| crystal | symmetry | method | field gradient Vzz (Cr) [×10²¹ V/m²] | field gradient's asymmetry (Cr) | quadrupole coupling size (Cr) [MHz] | highest NQR line (Cr) [MHz] | field gradient Vzz (S) [×10²¹ V/m²] | field gradient's asymmetry (S) |
|---|---|---|---|---|---|---|---|---|
| Ag2 Ba1 Cr1 S4 | I222 | DFT (r2SCAN) | 2.19 | 0.31 | 7.93 | 4.03 | -6.06 | 0.28 |